Crystal	Space group	System	Functional	Remark	Result
PdAl	P213	-	DFT-r2SCAN	metallic, and in good metals electrons carry most of the heat	electronic contribution to the thermal conductivity at 300 K (Wiedemann–Franz law) 55 W m⁻¹ K⁻¹; ratio of bulk to shear moduli (K/G) 2.25; longitudinal sound velocity 5.86 km/s; shear-wave speed cs 3.10 km/s; mean sound velocity vm 3.46 km/s; ΘD 424 K; minimum lattice thermal conductivity 1.1 W m⁻¹ K⁻¹
Ta3N5(110)/Ir(111) interface	-	-	r2SCAN+rVV10	this method failed its lab check	W_sep 2.04 J/m2; work of adhesion (capped at twice the metal surface energy) 2.04 J/m2; Young's contact angle 107 degrees
Ru3Ir5	Pmm2	-	DFT-r2SCAN	-	mean interband ε″ (800–2500 nm) 60
Cu2ZnGeTe4	I-42m	-	r2SCAN+rVV10	-	per-atom electron population of the occupied Cu(3d) states 9.8; EF-referenced center of mass of the occupied Cu 3d partial DOS -2.59 eV; per-atom electron population of the occupied Zn(3d) states 10; EF-referenced center of mass of the occupied Zn 3d partial DOS -7.62 eV; per-atom electron population of the occupied Ge(4s) states 1.5; EF-referenced center of mass of the occupied Ge 4s partial DOS -9.80 eV
FePd5Al2	Pbam	-	DFT-r2SCAN	-	free-carrier plasma frequency 3.60 eV; √⟨v_F²⟩ 4.54 ×10⁵ m/s; figure of merit ρ0λ 20.3 ×10⁻¹⁶ Ω m²; lowest free-carrier plasma energy 3.54 eV; Drude plasma energy (maximum over directions) 3.72 eV; product of bulk resistivity and mean free path (ρ0λ) along the optimal axis 19.8 ×10⁻¹⁶ Ω m²
HfCoGe2	P4/nmm	under biaxial strain of +1.5% in the (110) plane	r2SCAN+rVV10	-	mean density of states in a window of roughly ±0.2 eV centred on EF 0.428 states/eV per atom; E_strained − E_unstrained 6.689 meV/atom; ⟨σ∥⟩ (tension positive) 4.500 GPa
LaMnTeO6	C2/c	(011) surface, 2 O termination above 2 O and MnTe, from the bulk band edges	DFT-HSE06	-	CBM depth below vacuum 3.86 eV
D03 Cu3Al	-	uniaxial strain ∥ [111]: +1%, transverse dimensions constant	DFT-r2SCAN	-	mean density of states in a window of roughly ±0.2 eV centred on EF 0.256 states/eV per atom; Fermi-surface average of vF 12.26 10⁵ m/s; E_strained − E_unstrained 0.972 meV/atom; uniaxial stress (tension positive) 2.936 GPa
Bi(0001)/cubic ZnS(100) junction	-	-	r2SCAN+rVV10	-	minimum interfacial distance 2.82 angstrom; interface dipole potential -0.69 eV
Ba3SrTi4O12	I4mm	-	DFT-r2SCAN	has imaginary modes; without LO-TO splitting	maximum zone-center phonon frequency (no LO-TO splitting) 768 cm-1
C5H6AgClN4O6	P-1	-	DFT-HSE06	-	theoretical band gap 3.99 eV
SnVO(PO4)	P-1	-	r2SCAN+U	-	thermal-conductivity-weighted median phonon mean free path Λ50 at 300 K (Boltzmann transport, r2SCAN with Hubbard U) 10.6 nm; relative weight of four-phonon processes in the scattering of heat-conducting phonons at 300 K (r2SCAN+U Boltzmann transport) 14.7 %